{"formula": "FeCoNi", "sg": "P3m1", "xc": "EAM (force field)", "unit cell volume (3 atoms) [Å³]": 33.50, "volume per atom [Å³]": 11.17}
{"formula": "In3Ga5P7Sb", "sg": "Pm", "xc": "DFT-r2SCAN", "unit cell volume (16 atoms) [Å³]": 372.1}
{"formula": "HfZr3N4", "sg": "Pm-3m", "xc": "PET-OMAD-S (machine-learned potential)", "unit cell volume [Å³]": 93.34, "number of atoms in the cell": 8}
{"formula": "K2EuGeSe5", "sg": "P21/c", "xc": "BEEF-vdW", "unit cell volume (Z = 4) [Å³]": 1116, "volume per atom [Å³]": 30.99}
{"formula": "TaNb2Mo2W6", "sg": "Cm", "xc": "SevenNet-0 (machine-learned potential)", "unit cell volume [Å³]": 366.4, "number of atoms in the cell": 22}
{"formula": "LaAg", "sg": "Pm-3m", "xc": "DFT-r2SCAN", "unit cell volume (2 atoms) [Å³]": 55.49, "volume per atom [Å³]": 27.74}
{"formula": "RbAcPdO3", "sg": "C2/m", "xc": "DFT-r2SCAN", "unit cell volume (Z = 4) [Å³]": 427.2, "volume per atom [Å³]": 17.80}
{"formula": "BaSrZn4", "sg": "Imm2", "xc": "r2SCAN+D3(BJ)+SOC", "unit cell volume [Å³]": 287.4, "number of formula units Z": 2}
{"formula": "GeSi5", "sg": "I-4m2", "xc": "DFT (LDA)", "unit cell volume [Å³]": 238.7, "number of atoms in the cell": 12, "volume per atom [Å³]": 19.90}
{"formula": "Sr2LaO3", "sg": "Immm", "xc": "DFT-r2SCAN", "unit cell volume (Z = 2) [Å³]": 204.6, "volume per atom [Å³]": 17.05}
{"formula": "AuTeBr8", "sg": "P-1", "xc": "r2SCAN+D4", "unit cell volume (Z = 2) [Å³]": 671.4}
{"formula": "AlIn3O6", "sg": "Cm", "xc": "DFT-PBEsol", "unit cell volume [Å³]": 243.1, "number of formula units Z": 2}
{"formula": "CaCdO2", "sg": "R-3m", "xc": "DFT-r2SCAN", "unit cell volume (hexagonal axes, 12 atoms) [Å³]": 159.8}
{"formula": "Hg2SbF7", "sg": "C2/m", "xc": "r2SCAN+D4", "unit cell volume [Å³]": 728.0, "number of formula units Z": 4}
{"formula": "BaLaCuS4", "sg": "I4mm", "xc": "DFT-PBEsol", "unit cell volume [Å³]": 300.7, "number of atoms in the cell": 14}
{"formula": "skutterudite rhodium triantimonide", "xc": "DFT-r2SCAN", "unit cell volume [Å³]": 808.3, "number of formula units Z": 8}
{"formula": "Rb6Au4BrCl", "sg": "I4/mmm", "xc": "vdW-DF-C09", "unit cell volume [Å³]": 753.1, "number of formula units Z": 2}
{"formula": "Zr5Al3C", "sg": "P63/mcm", "xc": "DFT-r2SCAN", "unit cell volume (18 atoms) [Å³]": 337.1}
{"formula": "La4ThPo5", "sg": "I4/m", "xc": "DFT-r2SCAN", "unit cell volume [Å³]": 721.8, "number of formula units Z": 2}
{"formula": "FeNi2Al3", "sg": "P4/mmm", "xc": "DFT-r2SCAN", "unit cell volume [Å³]": 69.71, "number of formula units Z": 1}
{"formula": "B5As3S3", "sg": "Pna21", "xc": "r2SCAN+rVV10", "unit cell volume (Z = 4) [Å³]": 613.4}
{"formula": "BaHfSi3O9", "sg": "P-6c2", "xc": "DFT-r2SCAN", "unit cell volume (28 atoms) [Å³]": 398.2, "volume per atom [Å³]": 14.22}
{"formula": "WRhNi2", "sg": "P4/mmm", "xc": "HISS", "unit cell volume [Å³]": 49.08, "number of atoms in the cell": 4, "volume per atom [Å³]": 12.27}
{"formula": "Ca3Rh", "sg": "Pnma", "xc": "DFT-r2SCAN", "unit cell volume (16 atoms) [Å³]": 473.0, "volume per atom [Å³]": 29.56}
{"formula": "RbAg2YCl6", "sg": "R-3", "xc": "TM", "unit cell volume (hexagonal axes) [Å³]": 908.6, "number of atoms in the cell": 30}
{"formula": "MgScNi", "sg": "I4mm", "xc": "DFT-PBEsol", "unit cell volume [Å³]": 105.3, "number of formula units Z": 2}
{"formula": "PaRu2Ga", "sg": "P4/mmm", "xc": "DFT-r2SCAN", "unit cell volume (Z = 1) [Å³]": 66.36, "volume per atom [Å³]": 16.59}
{"formula": "SrSn2Sb2", "sg": "P-3m1", "xc": "SevenNet-l3i5 (machine-learned potential)", "unit cell volume (Z = 1) [Å³]": 170.1, "volume per atom [Å³]": 34.01}
{"formula": "BiTi2SbO6", "sg": "Cm", "xc": "PET-OMat-S (machine-learned potential)", "unit cell volume [Å³]": 280.3, "number of formula units Z": 2}
{"formula": "Mg2ZnPd", "sg": "Fm-3m", "xc": "MACE-MPA-0 (machine-learned potential)", "unit cell volume (16 atoms) [Å³]": 267.5}
{"formula": "BaSrB2S5", "sg": "P1", "xc": "DFT-r2SCAN", "unit cell volume (9 atoms) [Å³]": 241.8, "volume per atom [Å³]": 26.87}
{"formula": "WMoN2", "sg": "Pmm2", "xc": "DFT-PBE", "unit cell volume (4 atoms) [Å³]": 41.08, "volume per atom [Å³]": 10.27}